{"compound": "Ta(110)/Hf-ended orthorhombic perovskite-structured SrHfO3(010)", "method": "r2SCAN+rVV10 with HSE06 band edges", "electron injection barrier [eV]": 1.89}
{"compound": "HfNb2C2", "space_group": "Immm", "method": "r²SCAN", "stiffness matrix element C11 [GPa]": 443, "stiffness matrix element C12 [GPa]": 91.5, "stiffness matrix element C13 [GPa]": 112, "stiffness matrix element C22 [GPa]": 552, "stiffness matrix element C23 [GPa]": 106, "stiffness matrix element C33 [GPa]": 341}
{"compound": "monoclinic LiHf4Te8 (lithium hafnium telluride)", "space_group": "C2/m, No. 12", "method": "r2SCAN+rVV10, for the best-conducting or the mean polarisation", "lowest plasmon energy for the most conductive or the average polarisation [eV]": 0.72}
{"compound": "monoclinic Ba6RhPd intermetallic", "space_group": "C2/m, No. 12", "system": "V_Pd^{0}, 32-atom cell, from the pure elements", "method": "r²SCAN", "defect formation energy [eV]": 1.17}